First-principles data

DFT (PBEsol) gives a neutral Ni vacancy in Hf2NiSi2 (P4/mbm) (30-atom cell, from the pure elements) a defect formation enthalpy ΔH_f of 2.93 eV.

r²SCAN+rVV10 predicts that BaAl2S4 (Cccm) has a K/G of 1.76, a longitudinal wave speed c_L of 4.76 km/s, a shear wave velocity of 2.71 km/s, an average sound speed v_avg of 3.01 km/s, a Θ_D of 306 K and a theoretical minimum κ_L of 0.66 W/(m K).

r²SCAN+rVV10 with HSE06 band edges gives a SnS2/WSi2N4 van der Waals heterostructure a conduction band offset of SnS2 with respect to WSi2N4 of -1.97 eV.

DFT (r2SCAN) predicts that BaIn(110) (Cmcm) (terminated by Ba over In, Ba and In) has a scalar surface stress ½ Tr f (positive if tensile) of 0.4 N/m.

DFT (r2SCAN) predicts that Rh2Ga (P63/mmc) has a reflectance at a wavelength of 450 nm of 63 %, a reflectance at a wavelength of 550 nm of 65 %, a reflectance at a wavelength of 633 nm of 61 % and a reflectance at a wavelength of 650 nm of 60 %.

DFT (r2SCAN) predicts that Y4AlSn3 (Pmm2) has a real permittivity ε′ at 633 nm of 7.9 and an imaginary part of the dielectric function at 633 nm of 13.

DFT (r2SCAN) gives Rb2KAsF6 (Fm-3m) a per-atom electron population of the occupied Rb(4p) states of 6.0, an occupied Rb 4p band center relative to the valence band maximum of -10.03 eV, a per-atom electron population of the occupied K(3p) states of 6.0, an occupied K 3p band center relative to the valence band maximum of -11.69 eV, a per-atom electron population of the occupied As(4s) states of 1.8 and an occupied As 4s band center relative to the valence band maximum of -7.13 eV.

hybrid DFT (HSE06) gives Rb2CeSm2Se6 (C2/m) (remark: 4f levels left out) a computed band gap of 2.10 eV.